First-principles data

## Mg1 Sn1 Sr1 (Pnma, orthorhombic)
r2SCAN meta-GGA results
single-crystal elastic constant C44: 41.1 GPa
single-crystal elastic constant C55: 29.5 GPa
single-crystal elastic constant C66: 32.9 GPa

## CrMoSe4 (P-6m2)
r2SCAN+rVV10 results
single-crystal elastic constant C11: 149 GPa
single-crystal elastic constant C12: 40.6 GPa
single-crystal elastic constant C13: 17.0 GPa
single-crystal elastic constant C33: 35.2 GPa
single-crystal elastic constant C44: 7.7 GPa